DFT results

crystal & symmetry & method & result \\
\hline
SiS2F12 & P-3 & r2SCAN+rVV10 & unit cell volume (Z = 1) 202.7 Å³; volume per atom 13.51 Å³ \\
TaBaS3 & P6_3/mmc & DFT-PBE & unit cell volume (Z = 2) 239.4 Å³; volume per atom 23.94 Å³ \\
AlAg2Ca8 & C2/m & DFT-r2SCAN & unit cell volume (Z = 2) 727.1 Å³; volume per atom 33.05 Å³ \\
NiZn3Ru4P4 & P-43m & DFT-HSE06 & unit cell volume 165.3 Å³; number of atoms in the cell 12; volume per atom 13.78 Å³ \\
cubic antiperovskite CuNi3N & - & DFT-r2SCAN & unit cell volume (5 atoms) 50.70 Å³; volume per atom 10.14 Å³ \\
Ir2Hf & I4_1/amd & DFT-r2SCAN & unit cell volume 383.0 Å³; number of formula units Z 8; volume per atom 15.96 Å³ \\
MgTa2O6 & P-31m & DFT-r2SCAN & unit cell volume (9 atoms) 104.7 Å³ \\
CaTe2O5 & P2_1/c & PBE0 & unit cell volume (Z = 4) 559.0 Å³; volume per atom 17.47 Å³ \\
alpha-MgH2 & - & DFT-r2SCAN & unit cell volume 60.26 Å³; number of atoms in the cell 6; volume per atom 10.04 Å³ \\
ZnMgGe2As4 & I-4 & DFT-r2SCAN & unit cell volume 377.8 Å³; number of formula units Z 2; volume per atom 23.61 Å³ \\
VNbZr2N4 & P1 & DFT-HSE06 & unit cell volume (8 atoms) 87.52 Å³ \\
MoLa2O5 & P4/m & DFT-r2SCAN & unit cell volume 973.4 Å³; number of atoms in the cell 64; volume per atom 15.21 Å³ \\
Y3ZnGa3Ge2 & P-62m & DFT-r2SCAN & unit cell volume (Z = 1) 179.8 Å³; volume per atom 19.98 Å³ \\
GaIn2YI6 & R3 & r2SCAN+rVV10 & unit cell volume (hexagonal axes, 30 atoms) 1264 Å³; volume per atom 42.14 Å³ \\
CaCO3 & Pnma & DFT-PBE & unit cell volume 258.1 Å³; number of formula units Z 4 \\
AuCu3-type Pd3La & - & DFT-r2SCAN & unit cell volume (4 atoms) 74.20 Å³ \\